* BaP10 [Cmc21, No. 36]: HSE06 with spin–orbit coupling undoped carriers of each sign (900 K) 2.7e+15 per cm³